## TaNiB in Cmcm, orthorhombic, pressurized to 8 GPa
r²SCAN+rVV10 results
density of states N(E) averaged over approximately EF ± 0.2 eV: 0.314 states/eV per atom

## (10-10)-oriented MgNi4Ga3 surface in R-3m, rhombohedral, 5.9 Å slab
DFT-LDA results
calculated E_gap: 0.00 eV

## Li2Ge2O5 in Ccc2, orthorhombic
r2SCAN meta-GGA results
conduction-band density-of-states effective mass: 0.52 m_0
conduction band effective density of states Nc at room temperature: 9.3e+18 per cm³
splitting between the lowest and second-lowest conduction bands: 2.06 eV
mh: 4.6 m_0
valence-band density-of-states effective mass: 5.2 m_0
effective DOS Nv (T = 300 K): 3e+20 per cm³

## Ba2MgIn2Bi4 in C2/m, monoclinic
r²SCAN+rVV10 results
C46: 5.1 GPa